| compound | symmetry | system | theory | remark | result |
|---|---|---|---|---|---|
| ZnGaBiSe | P3m1 | - | r2SCAN+D4 | - | magnetic moment per atom 0.00 μB per atom |
| Y3Ge5 | Fdd2 | - | r2SCAN | - | electron–phonon coupling constant λ 0.83; Σλ_ν/λ for the three lowest phonon branches (ν = 1–3) 30 %; superconducting critical temperature T_c 4.8 K; T_c (anisotropic) 5.4 K; McMillan T_c 5.2 K; Allen–Dynes T_c 5.4 K |
| monoclinic Cu₂SiS₃ | - | P replacing S (P_S) | the study of a defect (r2SCAN, along one configuration coordinate) | - | RT width of the acceptor PL band 0.19 eV |
| HfSb2 | P4/nmm | - | r2SCAN | - | minimum optical phonon frequency ω_min at the Γ point (imaginary modes negative) 53.86 cm⁻¹ |
| L21 Co₂ZrAl | - | (110) facet, Co₂ZrAl-terminated, with Co₂ZrAl beneath | r2SCAN | - | scalar surface stress ½ Tr f (positive if tensile) 2.4 N/m |
| Bi₂SnSe₄ | R3̄m | conduction-band electrons | r2SCAN+SOC | The undoped crystal's own electrons and holes change the coefficient by 10 μV/K or more up to 10¹⁸ per cm³ at 300 K, up to 10¹⁹ at 600 K and up to 10²⁰ at 900 K, and the second set's often at heavier doping and lower temperature too. Those values, of which some even have their sign reversed, hang on the gap, and on giving electrons and holes the same relaxation time. r2SCAN usually makes a gap too narrow. HSE06 gives these bands a gap of 0.20 eV | largest ratio of power factor to scattering time at 300 K with a thermopower of at least 100 μV/K in magnitude 1.6 ×10¹⁰ W/(m K² s); largest ratio of power factor to scattering time at 600 K with a thermopower of at least 100 μV/K in magnitude 4.0 ×10¹⁰ W/(m K² s) |
| La₅V₃O₇S₆ | Pmmn | - | r2SCAN | - | g(E_F) 0.31 per eV per atom |
| MgZnPb2As4 | I-4 | - | PET-OMat-S (machine-learned potential) | - | mean atomic volume 28.9 Å^3/atom |